Li2CoI4 [#121] by r2SCAN+U+rVV10 -> enthalpy of formation -0.89 eV atom⁻¹
NbW3Mo8 [Cmmm] by PET-OMAD-S (machine-learned potential) -> enthalpy of formation -0.03 eV atom⁻¹
NbCo3Al2 [#123] by SevenNet-0 (machine-learned potential) -> enthalpy of formation -0.47 eV atom⁻¹
PtTi6N4 [#63] by r2SCAN meta-GGA -> enthalpy of formation -1.66 eV atom⁻¹
CuCr3(PO4)4 [#6] by r2SCAN+U -> enthalpy of formation -2.25 eV atom⁻¹
Hf3In2Al [#123] by r2SCAN+SOC -> enthalpy of formation -0.31 eV atom⁻¹
Cu2OF2 [#15] by HSE06 hybrid DFT -> enthalpy of formation -1.41 eV atom⁻¹
In4Ga2N3As3 [#115] by HSE06 hybrid DFT (remark: doubtful: it includes the strain energy of another functional's geometry) -> enthalpy of formation 0.01 eV atom⁻¹
HfAlB4 [#71] by r2SCAN meta-GGA -> enthalpy of formation -0.47 eV atom⁻¹
La5Ag2Zn [I4/mcm] by r2SCAN meta-GGA -> enthalpy of formation -0.19 eV atom⁻¹
K2WMo2O10 [#19] by r2SCAN+U+rVV10 -> enthalpy of formation -2.12 eV atom⁻¹
As2SO6 [P21212] by r2SCAN+rVV10 -> enthalpy of formation -1.33 eV atom⁻¹; vs lab value: As2SO6 (phase not stated): formation enthalpy -1194.3 kJ/mol (298.15 K)
Cu3InO3 [#13] by r2SCAN meta-GGA -> enthalpy of formation -0.92 eV atom⁻¹
VNi2S6 [C2/m] by rVV10 -> enthalpy of formation -0.52 eV atom⁻¹
Ag2HgSnS3Te [#8] by DFT-LDA (remark: doubtful: it includes the strain energy of another functional's geometry) -> enthalpy of formation -0.21 eV atom⁻¹
Na5HBr3F [Cm] by DFT (PBEsol) -> enthalpy of formation -1.51 eV atom⁻¹